Calculated properties

formula & symmetry & system & functional & remark & result & expt. \\
\hline
LiLuO2 & I41/amd & - & r2SCAN, harmonic & - & edge wavenumber ratio ν$_{high}$/ν$_{low}$ for the first gap in the r2SCAN lattice vibration spectrum (1 in the absence of a gap) 1; E$_{ZPE}$ (r2SCAN) 55.6 meV/atom; lattice vibrational entropy (r2SCAN, T = 298 K) 91.6 J/(mol K) & - \\
B2 ScRh & - & - & PET-OMAD-S (machine-learned potential) & - & average linear CTE at 300 K 10.11 ppm/K; average Grüneisen parameter at 300 K 1.758; heat capacity C$_p$ at 300 K 47.50 J/(mol K); standard entropy at 298.15 K 63.00 J/(mol K) & - \\
Ca$_4$SnW$_2$O$_{12}$ & No. 148 & - & a learned potential, harmonic, on a structure that the potential relaxed and DFT didn't & - & edge ratio ν$_{high}$/ν$_{low}$ of the lowest-lying vibrational band gap predicted by an ML potential (1 for a gapless spectrum) 1.11; ZPE (MLIP) 66.1 meV/atom; vibrational entropy at 298 K from a machine-learning potential 388 J/(mol K) & - \\
AgCdBr3 & R3c & element: Ag & r2SCAN, harmonic & - & edge wavenumber ratio ν$_{high}$/ν$_{low}$ for the first gap in the r2SCAN lattice vibration spectrum (1 in the absence of a gap) 1; E$_{ZPE}$ (r2SCAN) 16.3 meV/atom; lattice vibrational entropy (r2SCAN, T = 298 K) 250.0 J/(mol K); mean vibration frequency of silver atoms with the r²SCAN meta-GGA 61 cm-1; Ag-sublattice mean force constant at the r2SCAN level 30 N/m; one-dimensional root-mean-square displacement of silver at 0 K from r2SCAN 0.0578 Å & - \\
fcc La & Fm-3m & - & GGA-PBEsol & - & heat capacity C$_p$ at 300 K 25.98 J/(mol K) & La (hexagonal, P63/mmc): heat capacity 27.9 J/(mol K) (293 K) \\
Sc$_3$PbC & No. 221 & - & PET-OMAD-S (machine-learned potential) & - & lowest zone-center optical phonon frequency (negative if imaginary) 125.6 cm-1; average linear CTE at 300 K 9.323 ppm/K; average Grüneisen parameter at 300 K 1.380; heat capacity C$_p$ at 300 K 109.95 J/(mol K); standard entropy at 298.15 K 136.35 J/(mol K) & - \\
ordered Zr$_{0.2}$Ti$_{0.8}$H & No. 84 & element: H & a learned potential, harmonic, at constant volume, on a structure that the potential relaxed and DFT didn't & - & harmonic heat capacity at 298 K by a learned potential 24.8 J/(mol K) & - \\
Rb & Im-3m & - & GGA-PBEsol & doubtful & average linear CTE at 300 K 69.59 ppm/K; average Grüneisen parameter at 300 K 1.257; heat capacity C$_p$ at 300 K 27.53 J/(mol K); standard entropy at 298.15 K 74.59 J/(mol K) & linear thermal expansion coefficient 90 10⁻⁶/K (293 K), Grüneisen parameter 1.48 (bcc), heat capacity 31.1 J/(mol K) (298 K), standard entropy 76.78 J/(mol K) (298.15 K) \\